Calculated properties

compound  symmetry  system  theory  remark  result
CoSnCl5F  P1, No. 1  under 2 GPa  LDA  -  largest atomic spin magnetic moment 2.430 μB
Mg2Sc2MoWO8  C2/m, No. 12  under 15 GPa  HISS  not the ground state  lowest q = 0 optical phonon frequency ν_opt (minus sign if imaginary) -219.9 1/cm
Mg4CuIn intermetallic  C2/c, No. 15  -  r²SCAN  -  R(450 nm) 81 %; R(550 nm) 81 %; R(633 nm) 80 %; R(650 nm) 79 %
Pb2(CO3)Br2  P4/mbm  -  r2SCAN shifted to the HSE06 gap + spin-orbit coupling  -  long-wavelength limit of the optical refractive index n∞ 2.25; electronic dielectric constant 5.05; 589 nm refractive index 2.37; long-wavelength birefringence 0.047; birefringence Δn at 589 nm 0.072; Abbe number Vd 13
BaGd2Si3O10  P21/m, No. 11  -  r²SCAN  -  C11 140 GPa; C12 68.0 GPa; C13 68.0 GPa; C22 117 GPa; C23 53.3 GPa; C33 218 GPa
La4SnTe2Se  P2/m  -  r2SCAN+rVV10  -  partial DOS of La 5d states at EF per eV and La atom 0.65; partial DOS of La 4f states at EF per eV and La atom 0.12; partial DOS of Sn 5s states at EF per eV and Sn atom 0.003; partial DOS of Sn 5p states at EF per eV and Sn atom 0.15; partial DOS of Te 5s states at EF per eV and Te atom 0.003; partial DOS of Te 5p states at EF per eV and Te atom 0.070
barium neodymium gallium oxide BaNdGaO4  P212121, No. 19  point defect V_Ga  r2SCAN with HSE06 band edges  further charges may be stable  no. of unpaired electrons for defect charge +1 0.00; no. of unpaired electrons for defect charge 0 1; no. of unpaired electrons for defect charge -1 0.00; no. of unpaired electrons for defect charge -2 1; no. of unpaired electrons for defect charge -3 0.00
magnesium zinc silicide Mg7ZnSi4  P-43m, No. 215  -  r²SCAN  -  lowest q = 0 optical phonon frequency ν_opt (minus sign if imaginary) 98.81 1/cm
C12H17N3O2S  P-1  -  r2SCAN+rVV10  -  mean net atomic charge of C from Bader analysis 0.42 e; mean net atomic charge of H from Bader analysis 0.06 e; mean net atomic charge of O from Bader analysis -1.19 e; mean net atomic charge of N from Bader analysis -1.31 e; mean net atomic charge of S from Bader analysis 0.21 e
magnesium beryllium hydride MgBe2H6  C2/c, No. 15  -  r²SCAN  -  average E_des (full H2 desorption) 0.45 eV per molecule; theoretical weight loss on complete H2 release 12.50 %
LiErNiSn intermetallic  F-43m, No. 216  -  HSE06  -  total magnetic moment per atom 0.8 μ_B/atom
Ba2Au17 intermetallic  R-3m, No. 166  -  r²SCAN  -  cell volume per atom 20 A^3/atom
Na4La3BiS8  R-3m  -  r2SCAN+rVV10 shifted to the HSE06 gap  -  long-wavelength limit of the optical refractive index n∞ 2.38; electronic dielectric constant 5.66; 589 nm refractive index 2.53; long-wavelength birefringence 0.146; birefringence Δn at 589 nm 0.184; Abbe number Vd 12
FePt5Zn4 intermetallic  P4/mmm, No. 123  -  GGA-PBEsol  -  lattice parameter a 2.810 Å; unit-cell parameter c 17.59 Å; density 15.46 g/cm³; average nearest-neighbor distance ⟨dNN⟩ 2.649 Å
scandium molybdenum nitride ScMoN3  Cmcm, No. 63  -  r²SCAN  -  reciprocal of the direction-averaged inverse hole effective mass 0.598 m₀; arithmetic mean of the Voigt and Reuss shear moduli 68.16 GPa; VRH Young's modulus 180.0 GPa; VRH Poisson's ratio 0.321; polycrystalline longitudinal elastic wave velocity vl 7.171 km/s
Sn3S2Se4  Cm  +1.5% biaxial strain in the (001) plane  DD-r2SCANH  -  computed direct gap Eg,dir 1.733 eV